Compound  Space group  Theory  Result
GaGeIn10  C2, #5  PET-OMAD-S (machine-learned potential)  volume of the unit cell 586.3 Å³; number of atoms in the cell 24; volume per atom 24.43 Å³
FeO6Sr2V  P4/mmm, #123  DFT-PBEsol  volume of the unit cell (10 atoms) 110.4 Å³
C2CaO6Sn  P-1, #2  DFT-r2SCAN  volume of the unit cell 263.8 Å³; number of formula units Z 2
NbSi8W3  Pmmm, #47  HSE12s  volume of the unit cell 162.6 Å³; number of atoms in the cell 12
FNZr  Pmmn, #59  DFT-r2SCAN  volume of the unit cell 78.12 Å³; number of formula units Z 2; volume per atom 13.02 Å³
Sb  I41/amd, #141  DFT-HSE06  volume of the unit cell 113.7 Å³; number of atoms in the cell 4; volume per atom 28.43 Å³
Ag2HgS4Si  I-4, #82  r2SCAN+rVV10  volume of the unit cell (16 atoms) 353.6 Å³
Pb3CdSeTe3  Cm  PET-OMat-S (machine-learned potential)  volume of the unit cell 526.3 Å³; number of atoms in the cell 16
spinel Al2MgS4  -  DFT-PBE  volume of the unit cell 1075 Å³; number of formula units Z 8; volume per atom 19.19 Å³
tetragonal GeO2  -  DFT-HSE06  volume of the unit cell (Z = 2) 55.63 Å³
C7H5ClO2  P21, #4  r2SCAN+D3(BJ)  volume of the unit cell 311.8 Å³; number of formula units Z 2
Ge2Sn  I-4m2, #119  vdW-DF-cx  volume of the unit cell 331.7 Å³; number of atoms in the cell 12; volume per atom 27.64 Å³